First-principles data

crystal; symmetry; functional; result
Nb5In; P4/mmm, tetragonal; TM; unit cell volume (6 atoms) 110.0 Å³
U2W; I4/mmm; PBEsol+D3(BJ)-ATM+SOC; "volume of the conventional unit cell (Z = 2) 107.9 Å³; volume per atom 17.98 Å³"
Nb2W6Mo3; C2/m, monoclinic; PET-OMAD-S (machine-learned potential); "cell volume V 349.7 Å³; number of atoms in the cell 22"
AuCN; R3m, rhombohedral; r²SCAN+D3(BJ); "conventional cell volume (hexagonal axes, Z = 3) 163.8 Å³; volume per atom 18.20 Å³"
SnGe2N4; I-42d, tetragonal; PBE; "unit cell volume 362.9 Å³; number of atoms in the cell 28"
Cd3HgSe2Te2; P3m1, trigonal; HSE06; cell volume V (8 atoms) 257.9 Å³
Hf3ZrC2N2; P4mm; MACE-MPA-0 (machine-learned potential); "cell volume (8 atoms) 97.73 Å³; volume per atom 12.22 Å³"
BaBi2F8; P1, triclinic; PBE; "conventional cell volume 175.9 Å³; number of atoms in the cell 11"